First-principles data

[r²SCAN+rVV10 shifted to the HSE06 gap] monoclinic Na2Pb3NpS6 (No. 12): long-wavelength limit of the optical refractive index n_∞ = 2.68, electronic contribution to the dielectric constant = 7.18, 589 nm refractive index = 2.95, long-wavelength birefringence = 0.141, double refraction for 589 nm light = 0.212, absorption threshold for vertical transitions at α = 1 μm⁻¹ = 2.29 eV